With r2SCAN meta-GGA, we obtain for Cu1 I1 Na2 O6 in P21/c a total magnetic moment per formula unit of 2.0 μB.
With r2SCANh, we obtain for scheelite-type lead(II) molybdate a total magnetic moment per formula unit of 0.00 μB.
With r2SCAN meta-GGA, we obtain for Ir3 Rh2 V3 in Immm a total magnetic moment per formula unit of 1.51 μB.
With r2SCAN+D4, we obtain for Al1 H1 S2 in Pm a total magnetic moment per formula unit of 0.00 μB.
With r2SCAN meta-GGA, we obtain for Ce3 Np1 O8 in R-3m a total magnetic moment per formula unit of 3.0 μB.
With DFT (PBEsol), we obtain for Mn1 N2 O6 in Pa-3 (remark: other calculations of this phase find no net moment) a total magnetic moment per formula unit of 5.00 μB.
Calculations on Ba2 Mn1 Se6 Ti1 in P-3m1 with r2SCAN+SOC (remark: not the ground state) yield a total magnetic moment per formula unit of 3.04 μB.
Calculations on Mg2 P2 Se6 in R-3 with r2SCAN+rVV10 yield a total magnetic moment per formula unit of 0.00 μB.
Calculations on tetragonal zirconium oxide sulfide with r2SCAN meta-GGA yield a total magnetic moment per formula unit of 0.00 μB.
With r2SCAN+rVV10, we obtain for FeCrTe5 in P21/c (remark: the magnetic order is undecided) a total magnetic moment per formula unit of 3.00 μB.
With r2SCAN meta-GGA, we obtain for Y2CuHfO6 in C2/c a total magnetic moment per formula unit of 0.00 μB.
Calculations on rhombohedral lanthanum nickel manganese oxide in R-3 with DFT (PBE) yield a total magnetic moment per formula unit of 5.0 μB.
With r2SCAN meta-GGA, we obtain for NbS in P-6m2 a total magnetic moment per formula unit of 0.00 μB.
With PBEsol+SOC, we obtain for Fe7 Ti2 in Fmmm (remark: another spin order may be lower) a total magnetic moment per formula unit of 10.36 μB.
With r2SCAN meta-GGA, we obtain for Co1 Cu4 Ru1 in P4/mmm (remark: another spin order may be lower) a total magnetic moment per formula unit of 4.40 μB.
With r2SCAN meta-GGA, we obtain for PuB6 in Pm-3m a total magnetic moment per formula unit of 0.00 μB.
With r2SCAN meta-GGA, we obtain for Bi6 O12 Zr1 in R-3 (remark: the magnetic order is undecided) a total magnetic moment per formula unit of 1.97 μB.
Calculations on Hg2 S1 Se3 Zn2 in Pc with r2SCAN+rVV10 yield a total magnetic moment per formula unit of 0.00 μB.
Calculations on Ag16 Bi1 Mg7 O32 in I-4 with DFT (PBEsol) yield a total magnetic moment per formula unit of 0.00 μB.
Calculations on Cu1 Fe1 I4 in P2/m with rev-vdW-DF2 (remark: another spin order may be lower) yield a total magnetic moment per formula unit of 4.51 μB.
With r2SCAN meta-GGA, we obtain for NiPd3Pt2 in P4/mmm a total magnetic moment per formula unit of 2.77 μB.
With r2SCAN meta-GGA, we obtain for Ce1 Ni6 Zn6 in Immm a total magnetic moment per formula unit of 0.00 μB.
With r2SCAN+rVV10, we obtain for TiP2O7 (titanium(IV) pyrophosphate) in P-1 a total magnetic moment per formula unit of 0.00 μB.
With r2SCAN+rVV10, we obtain for Li1 O2 Sb1 in C2/c a total magnetic moment per formula unit of 0.00 μB.